Lu3InC2F4 (space group Cm) | DFT-PBEsol | bulk modulus: 95 GPa
beta-Ga2O3 (space group C2/m), Zn-N pair (Zn_Ga–N_O) | PBE0 (remark: the host may rearrange around N_O–Zn_Ga(+4)) | binding energy (positive if they attract) (N_O(+4) + Zn_Ga(0) → N_O–Zn_Ga(+4)): 1.44 eV